Computed values

1. CaRu2O5 [P2_1/c, monoclinic]: r²SCAN magnetic moment per formula unit 1.5 μB